Formula	Space group	Theory	Result
HfTiBiAs	P-6m2	DFT (r2SCAN)	unit-cell volume 169.4 Å³; number of formula units Z 2
Ni	I4/mmm	DFT (PBE)	unit-cell volume 21.82 Å³; number of atoms in the cell 2
C15 HfV$_2$	Fd$\bar{3}$m, #227	DFT (r2SCAN)	unit-cell volume (Z = 8) 387.5 Å³
Cu$_3$In	Pm$\bar{3}$m, #221	SG4	unit-cell volume 54.70 Å³; number of formula units Z 1